{"formula": "Ba5Sr", "sg": "Cm", "xc": "r²SCAN", "interstitial electron count per f.u.": 0.39}
{"formula": "Sr5Bi3", "sg": "P63/mcm", "xc": "r2SCAN+rVV10", "interstitial electron count per f.u.": 0.29}
{"formula": "tetragonal Y5Pt2In", "sg": "I4/mcm", "xc": "r²SCAN", "interstitial electron count per f.u.": 0.08}
{"formula": "rhombohedral Ca2Mg15In2", "sg": "R-3m", "xc": "r²SCAN", "interstitial electron count per f.u.": 11.78}
{"formula": "tetragonal SrMg2Ir2B", "sg": "P4/mmm", "xc": "r²SCAN", "interstitial electron count per f.u.": 0.76}
{"formula": "Ho3Ni6Ga2", "sg": "Im-3m", "xc": "r²SCAN", "interstitial electron count per f.u.": 0.02}
{"formula": "hexagonal La10Sn3As3", "sg": "P-62m", "xc": "r²SCAN", "interstitial electron count per f.u.": 0.42}
{"formula": "Ba8NSe3S3", "sg": "R-3m", "xc": "r2SCAN+rVV10", "interstitial electron count per f.u.": 0.37}
{"formula": "cubic Sr8ON4", "sg": "F-43m", "xc": "r2SCAN+rVV10", "interstitial electron count per f.u.": 0.72}
{"formula": "Ba4Sr5", "sg": "P63/mcm", "xc": "r²SCAN", "interstitial electron count per f.u.": 0.12}
{"formula": "cubic Sr6Mg23", "sg": "Fm-3m", "xc": "r²SCAN", "interstitial electron count per f.u.": 1.27}
{"formula": "trigonal Zr2N", "sg": "P-3m1", "xc": "r²SCAN", "interstitial electron count per f.u.": 0.19}